SrCaAuBi (space group F-43m, No. 216) was studied in r2SCAN+rVV10 shifted to the HSE06 gap, where its coefficient of direct absorption for 589 nm light equals 74 per μm and its η_max of an ideal 0.5 μm thick solar cell (direct transitions only) equals 10.5 %.